HSE06 gives RbMnPdCl₆ (Cm) a calculated Eg (direct) of 1.37 eV. r2SCAN+U gives BaFe₂(P₂O₇)₂ (P1̄) a calculated Eg (direct) of 3.01 eV. HSE06 gives C₁₁H₆F₅NO₂ (P1̄) a calculated Eg (direct) of 3.54 eV and a calculated band gap with SOC of 3.54 eV. r2SCAN+rVV10 predicts that C₂₄H₂₆Cl₂N₄O₁₂ (P2/c) has a calculated Eg (direct) of 2.79 eV. r2SCAN+U gives CaMnP₂O₇ (calcium manganese diphosphate) (P2₁/c) a calculated Eg (direct) of 4.44 eV. HSE06 predicts that luzonite Ga₀.₇₅Al₀.₂₅As (P4̄3m) has a calculated Eg (direct) of 1.66 eV, a calculated band gap with SOC of 1.55 eV and a calculated Eg^dir (with SOC) of 1.55 eV. In the lab, Ga0.75Al0.25As (alloy, F-43m) shows a band gap of 1.81 eV (film, 300 K, direct, reflectivity). HSE06 predicts that CsMgVO₄ (P2₁/m) has a calculated Eg (direct) of 5.24 eV and a calculated band gap with SOC of 5.22 eV. HSE06 predicts that AgMg₂AlTe₄ (I4̄2m) has a calculated Eg (direct) of 2.68 eV and a calculated band gap with SOC of 2.45 eV. r²SCAN predicts that Ba₂LuHfHO₅ (P4/mmm) has a calculated Eg (direct) of 4.01 eV. HSE06 predicts that Ag₈TeSe₆ (Pmn2₁) has a calculated Eg (direct) of 1.03 eV, a calculated band gap with SOC of 0.26 eV and a calculated Eg^dir (with SOC) of 0.97 eV. r2SCANh gives HoTa₃O₉ (P2₁/m) (remark: 4f levels left out) a calculated Eg (direct) of 4.93 eV and a calculated band gap with SOC of 4.70 eV. HSE06 gives NaAgBe₂F₆ (C2/c) a calculated Eg (direct) of 5.32 eV and a calculated band gap with SOC of 5.25 eV.